CrIr3 (space group Pm-3m) | DFT (LDA) | formation energy -0.19 eV per atom